HISS predicts that tetragonal Ta₂NbSi₂ in #127 has a volume of the conventional unit cell (Z = 2) of 155.0 Å³.